DFT results

ScCsS2 (#194), under an applied pressure of 6 GPa | DFT-PBEsol | mean atomic volume: 22.5 Å3/atom